When the Al_Hf-Al_Hf associate in polar orthorhombic HfO2 [Pca21] is calculated with HSE06 hybrid DFT (remark: the host may rearrange around Al_Hf–Al_Hf(0)), the binding energy of the complex ((Al_Hf-Al_Hf)^× from Al_Hf^× + Al_Hf^×, > 0 is attractive) is 1.43 eV.